- YPaN2Te (I4mm): r2SCAN meta-GGA principal EFG component Vzz at the Y site 6.57 ×10²¹ V/m², (Vxx − Vyy)/Vzz at the Y site 0.00, principal EFG component Vzz at the Pa site 52.6 ×10²¹ V/m², (Vxx − Vyy)/Vzz at the Pa site 0.00, principal EFG component Vzz at the N site 1.29 ×10²¹ V/m², (Vxx − Vyy)/Vzz at the N site 0.75
- AgAuF4 (Fddd): r2SCAN meta-GGA principal EFG component Vzz at the Ag site -3.99 ×10²¹ V/m², principal EFG component Vzz at the F site 20.5 ×10²¹ V/m², (Vxx − Vyy)/Vzz at the F site 0.10
- C8H24FeGe4N2S10 (I-4): r2SCAN+rVV10 principal EFG component Vzz at the Fe site 17.5 ×10²¹ V/m², (Vxx − Vyy)/Vzz at the Fe site 0.00, principal EFG component Vzz at the Ge site -5.49 ×10²¹ V/m², (Vxx − Vyy)/Vzz at the Ge site 0.25, Ge quadrupolar coupling constant CQ (absolute value) 26.0 MHz, highest Ge NQR frequency 4.32 MHz
- C16H18RuS2 (P-1): r2SCAN+rVV10 principal EFG component Vzz at the Ru site -4.20 ×10²¹ V/m², (Vxx − Vyy)/Vzz at the Ru site 0.97, Ru quadrupolar coupling constant CQ (absolute value) 46.8 MHz, highest Ru NQR frequency 12.4 MHz